Task: estimate the r2SCAN+rVV10 with HSE06 band edges result for tetragonal AlInAs2 (112) [zincblende (110)] on a tetragonal InGaP2 (100) [zincblende (110)] substrate, lattice match 3 (remark: not checked against measurements).
Answer: ΔE_v (AlInAs2 relative to InGaP2) 0.27 eV and ΔE_c (AlInAs2 relative to InGaP2) -0.11 eV

Task: estimate the r2SCAN+rVV10 with HSE06 band edges result for tetragonal YPO4 (110) on a cubic CoCr2O4 (111) substrate.
Answer: ΔE_v (YPO4 relative to CoCr2O4) -2.32 eV and ΔE_c (YPO4 relative to CoCr2O4) 1.70 eV

Task: estimate the r2SCAN+rVV10 with HSE06 band edges result for Fm-3m NaF(100) on I4/mmm Ca4Sb2O(001).
Answer: ΔE_v (NaF relative to Ca4Sb2O) -5.75 eV and ΔE_c (NaF relative to Ca4Sb2O) 1.73 eV

Q: What does r2SCAN+rVV10 with HSE06 band edges give for rhombohedral BaTiO3 (11-20) on a trigonal Si3N4 (10-10) substrate?
A: The ΔE_v (BaTiO3 relative to Si3N4) is -2.00 eV and the ΔE_c (BaTiO3 relative to Si3N4) is -4.48 eV.

Task: estimate the DFT-HSE06 result for F-43m CdS(100) on I-42d CuAlTe2(001), fit 3 (remark: not checked against measurements).
Answer: ΔE_v (CdS relative to CuAlTe2) -1.69 eV and ΔE_c (CdS relative to CuAlTe2) -1.69 eV

Q: What does r2SCAN+rVV10 with dielectric-dependent hybrid r2SCAN band edges give for tetragonal CuAlS2 (110) on a cubic Si (110) substrate, lattice match 2 (remark: not checked against measurements)?
A: The ΔE_v (CuAlS2 relative to Si) is -1.34 eV and the ΔE_c (CuAlS2 relative to Si) is 0.98 eV.

Q: What does r2SCAN+rVV10 with HSE06 band edges give for cubic Xe (111) on a trigonal SrMg2As2 (0001) substrate?
A: The ΔE_v (Xe relative to SrMg2As2) is -4.63 eV and the ΔE_c (Xe relative to SrMg2As2) is 0.482 eV.

Task: estimate the r2SCAN+rVV10 with HSE06 band edges result for trigonal La2O3 (0001) on a rhombohedral Tl2O (0001) substrate.
Answer: ΔE_v (La2O3 relative to Tl2O) -1.03 eV and ΔE_c (La2O3 relative to Tl2O) 3.29 eV

Task: estimate the r2SCAN+rVV10 with HSE06 band edges result for tetragonal MgF2 (101) on an orthorhombic PtF4 (010) substrate.
Answer: ΔE_v (MgF2 relative to PtF4) -2.52 eV and ΔE_c (MgF2 relative to PtF4) 3.81 eV

Q: What does r2SCAN+rVV10 with HSE06 band edges give for Pm-3m LaAlO3(110) on I-42m Cu2CdSnS4(001)?
A: The ΔE_v (LaAlO3 relative to Cu2CdSnS4) is -2.62 eV and the ΔE_c (LaAlO3 relative to Cu2CdSnS4) is 1.18 eV.

Q: What does r2SCAN+rVV10 with HSE06 band edges give for Fm-3m MgO(100) on P4/nmm SrTiN2(001)?
A: The ΔE_v (MgO relative to SrTiN2) is -2.42 eV and the ΔE_c (MgO relative to SrTiN2) is 2.36 eV.

Q: What does r2SCAN+rVV10 with dielectric-dependent hybrid r2SCAN band edges give for SiC (111)A [F-43m] on a cubic BP (111)B substrate, lattice match 4 (remark: not checked against measurements)?
A: The ΔE_v (SiC relative to BP) is -1.33 eV and the ΔE_c (SiC relative to BP) is -0.73 eV.